Task: estimate the r²SCAN result for Mg2B2O (space group R-3m, #166).
Answer: cell volume (hexagonal axes, 30 atoms) 285.6 Å³

Q: What does r²SCAN give for Ti6HfNb2In3 (space group Cmmm, #65)?
A: The cell volume is 448.1 Å³ and the number of atoms in the cell is 24.

Task: estimate the PET-OMat-S+D3(BJ) (machine-learned potential) result for ZnGaAlO4 (space group Imma, #74).
Answer: cell volume 282.6 Å³, number of atoms in the cell 28 and volume per atom 10.09 Å³

Q: What does r2SCAN+rVV10 give for Cd2GeSiAs4 (space group I-4, #82)?
A: The cell volume is 388.3 Å³, the number of atoms in the cell is 16 and the volume per atom is 24.27 Å³.

Task: estimate the r²SCAN result for ScRh4In4 (space group R-3m, #166).
Answer: cell volume (hexagonal axes) 484.6 Å³ and number of atoms in the cell 27

Q: What does r²SCAN give for HfVSi (space group P4/nmm, #129)?
A: The cell volume (Z = 2) is 95.22 Å³.

Q: What does SevenNet-l3i5 (machine-learned potential) give for Si3Ge3N8 (space group R-3m)?
A: The cell volume (hexagonal axes) is 390.7 Å³ and the number of formula units Z is 3.

Q: What does MACE-MPA-0 (machine-learned potential) give for In2GaAlS5O (space group Cm)?
A: The cell volume is 392.5 Å³ and the number of atoms in the cell is 20.

Task: estimate the r²SCAN result for ScRhPtSn (space group I-4m2, #119).
Answer: cell volume 135.4 Å³ and number of formula units Z 2

Task: estimate the r2SCAN+U result for Cu23SnO24 (space group P-1, #2).
Answer: cell volume (Z = 1) 503.5 Å³

Task: estimate the r²SCAN result for Sc3GaGe (space group Pm-3m, #221).
Answer: cell volume (5 atoms) 125.0 Å³

Task: estimate the PET-OMat-S+D3(BJ) (machine-learned potential) result for Ca2Cd2SbAsI2 (space group Fmm2, #42).
Answer: cell volume 1267 Å³ and number of atoms in the cell 32

Q: What does rVV10 give for Hf2WS3Te3 (space group P3m1, #156)?
A: The cell volume is 226.0 Å³ and the number of formula units Z is 1.

Q: What does SevenNet-l3i5 (machine-learned potential) give for BaRh2Sb2 (space group I4/mmm, #139) (remark: doubtful: it relaxed to a cell whose proportions differ from the given one's by over 8%)?
A: The cell volume is 249.0 Å³ and the number of atoms in the cell is 10.

Task: estimate the r2SCAN+SOC result for HfZr2N (space group Immm, #71).
Answer: cell volume (8 atoms) 144.8 Å³

Q: What does HSE give for CsRb2MnO4 (space group I-4)?
A: The cell volume is 377.0 Å³ and the number of formula units Z is 2.

Q: What does r²SCAN give for CuZn2O3 (space group P2/m, #10)?
A: The cell volume (Z = 2) is 135.1 Å³ and the volume per atom is 11.26 Å³.

Task: estimate the GGA-PBEsol result for MnFe3 (space group P4/mmm, #123).
Answer: cell volume (Z = 1) 42.99 Å³ and volume per atom 10.75 Å³

Task: estimate the GGA-PBEsol result for DyWO4 (space group Cmmm, #65).
Answer: cell volume (12 atoms) 155.4 Å³

Task: estimate the GGA-PBEsol result for kesterite Cu2ZnSnSe4 (space group I-4, #82).
Answer: cell volume 363.4 Å³ and number of atoms in the cell 16

Q: What does PET-OMat-S (machine-learned potential) give for TiWRu2 (space group P4/mmm)?
A: The cell volume is 59.13 Å³ and the number of formula units Z is 1.

Task: estimate the r2SCAN+U result for CsPu(AsO4)2 (space group P-3, #147).
Answer: cell volume (12 atoms) 225.4 Å³ and volume per atom 18.78 Å³

Task: estimate the r²SCAN result for SrMgGaGe2 (space group I-4m2, #119).
Answer: cell volume 223.9 Å³ and number of atoms in the cell 10

Q: What does r²SCAN give for MgScS2I (space group I-4m2, #119)?
A: The cell volume is 268.7 Å³ and the number of formula units Z is 2.